DFT results

monoclinic CaNpCl₆ (space group C2/m, no. 12) by r2SCAN+rVV10 shifted to the HSE06 gap -> refractive index n_b at 589 nm 1.76, refractive index at 589 nm for light polarized at 37° to a 1.79, refractive index at 53° from [001] at a wavelength of 589 nm 1.81
monoclinic Na₂ErScTe₄ (space group P2/m, no. 10) by r2SCAN+rVV10 shifted to the HSE06 gap -> RI (λ = 589 nm, ⊥ ab plane) 2.83, refractive index n_b at 589 nm 3.32, RI at 589 nm (along a) 3.37
triclinic Ti₂VO₃(PO₄) (space group P1, no. 1) by r2SCAN+U shifted to the HSE06 gap -> refractive index at 27° from [001] at a wavelength of 589 nm 2.17, 589 nm refractive index along an indicatrix axis inclined at 19° to b 2.32, refractive index at 589 nm for light polarized at 40° to a 3.03
C4S3Cl4 (space group P-1) by r2SCAN+rVV10 shifted to the HSE06 gap -> refractive index at 589 nm for light polarized at 13° to a 1.90, refractive index at 589 nm nearly normal to the ab plane 2.05, 589 nm refractive index along an indicatrix axis inclined at 5° to b 2.29
triclinic BaVO₃(IO₃) (space group P1, no. 1) by r2SCAN shifted to the HSE06 gap -> refractive index at 589 nm nearly normal to the ab plane 1.89, refractive index at 589 nm for light polarized at 4° to a 2.15, 589 nm refractive index along an indicatrix axis inclined at 21° to b 2.22
monoclinic Rb₂NbI₄Cl₂ (space group C2/m, no. 12) by r2SCAN+rVV10 shifted to the HSE06 gap -> refractive index at 18° from [001] at a wavelength of 589 nm 2.04, refractive index at 589 nm for light polarized at 23° to a 2.25, 589 nm refractive index along an indicatrix axis inclined at 21° to b 2.30
monoclinic K₅NbO₅ (space group C2/c, no. 15) by r2SCAN shifted to the HSE06 gap -> refractive index at 589 nm for light polarized at 45° to a 1.75, refractive index n_b at 589 nm 1.75, refractive index at 27° from [001] at a wavelength of 589 nm 1.79
monoclinic Mn₃Rh₂Se₈ (space group C2/m, no. 12) by r2SCAN shifted to the HSE06 gap -> refractive index at 589 nm normal to the bc plane 3.82, refractive index n_b at 589 nm 3.62, refractive index along the c axis at 589 nm 3.35
rhombohedral Y₃Ag₃TiSe₈ (space group R3̄m, no. 166) by r2SCAN+rVV10 shifted to the HSE06 gap -> n(E ⊥ c) at 589 nm 3.39, refractive index along the c axis at 589 nm 3.25
rhombohedral BaHgF₆ (space group R3̄m, no. 166) by r2SCAN shifted to the HSE06 gap -> n(E ⊥ c) at 589 nm 2.34, refractive index along the c axis at 589 nm 2.97
monoclinic sodium closo-dodecaborate (space group P2₁/c, no. 14) by r2SCAN shifted to the HSE06 gap -> refractive index at 589 nm for light polarized at 10° to a 1.76, refractive index n_b at 589 nm 1.77, refractive index at 589 nm nearly normal to the ab plane 1.77
monoclinic Tl₂Mn₂TiSe₄ (space group C2/m, no. 12) by r2SCAN shifted to the HSE06 gap -> refractive index n_b at 589 nm 3.21, refractive index at 7° from [001] at a wavelength of 589 nm 3.58, n(589 nm) nearly ⊥ bc 3.87
monoclinic CaLaCrTaO₆ (space group Pc, no. 7) by r2SCAN+U shifted to the HSE06 gap -> refractive index n_b at 589 nm 2.13, RI at 589 nm (along a) 2.15, RI (λ = 589 nm, ⊥ ab plane) 2.20
triclinic C₈H₂₀S₂Si₂ (space group P1̄, no. 2) by r2SCAN+rVV10 shifted to the HSE06 gap -> refractive index at 589 nm for light polarized at 33° to a 1.67, refractive index at 30° from [001] at a wavelength of 589 nm 1.70, 589 nm refractive index along an indicatrix axis inclined at 49° to b 1.71
monoclinic CdSnAsP (space group Cc, no. 9) by r2SCAN+rVV10 shifted to the HSE06 gap -> refractive index at 589 nm for light polarized at 25° to a 4.03, refractive index n_b at 589 nm 4.07, refractive index at 10° from [001] at a wavelength of 589 nm 4.21
monoclinic SrSn₂Br₆·5H₂O (space group C2/c, no. 15) by r2SCAN+rVV10 shifted to the HSE06 gap -> refractive index n_b at 589 nm 2.03, refractive index at 22° from [001] at a wavelength of 589 nm 2.03, refractive index at 589 nm for light polarized at 43° to a 2.08
monoclinic Cu₁₀Te₄S₁₃ (space group Cm, no. 8) by r2SCAN shifted to the HSE06 gap -> refractive index at 589 nm for light polarized at 49° to a 3.44, refractive index n_b at 589 nm 3.76, refractive index at 15° from [001] at a wavelength of 589 nm 3.97
YBi(PO4)2 (space group I-4m2) by r2SCAN shifted to the HSE06 gap -> n(E ⊥ c) at 589 nm 1.85, refractive index along the c axis at 589 nm 1.93
orthorhombic cobalt(III) phosphate (space group Pca2₁, no. 29) by r2SCAN+U shifted to the HSE06 gap -> RI at 589 nm (along a) 1.85, refractive index n_b at 589 nm 1.88, refractive index along the c axis at 589 nm 1.87
rhombohedral NaAgMn₂Cl₆ (space group R3, no. 146) by r2SCAN+U shifted to the HSE06 gap -> n(E ⊥ c) at 589 nm 1.84, refractive index along the c axis at 589 nm 1.83
orthorhombic samarium fluoride (space group Pnma, no. 62) by r2SCAN shifted to the HSE06 gap -> RI at 589 nm (along a) 1.61, refractive index n_b at 589 nm 1.60, refractive index along the c axis at 589 nm 1.58 [observed: SmF3 (phase not stated): refractive index 1.595 (at 589 nm), refractive index 1.595 (at 589 nm, only one index listed)]
orthorhombic NaMgIrO₄ (space group Imma, no. 74) by r2SCAN shifted to the HSE06 gap -> RI at 589 nm (along a) 2.06, refractive index n_b at 589 nm 2.49, refractive index along the c axis at 589 nm 2.71
monoclinic niobium tetrachloride (space group C2/m, no. 12) by r2SCAN+rVV10 shifted to the HSE06 gap -> n(589 nm) nearly ⊥ bc 2.07, refractive index at 5° from [001] at a wavelength of 589 nm 2.52, refractive index n_b at 589 nm 2.62
rhombohedral RbLiTl₂Cl₈ (space group R32, no. 155) by r2SCAN+rVV10 shifted to the HSE06 gap -> n(E ⊥ c) at 589 nm 1.94, refractive index along the c axis at 589 nm 1.86